First-principles data

| Crystal | Space group | Case | Method | Remark | Largest persistent d-electron local moment in the paramagnet [μ_B] | Maximum instantaneous local moment of a d shell [μ_B] | Quasiparticle mass enhancement 1/Z |
|---|---|---|---|---|---|---|---|
| Zr₂VS₄Se₂ | #156 | under 2 GPa | PBEsol+DMFT | - | 0.673 | 1.901 | 1.630 |
| Fe₃InSn₂ | #191 | - | PBEsol+DMFT | not the ground state | 1.508 | 2.151 | 3.846 |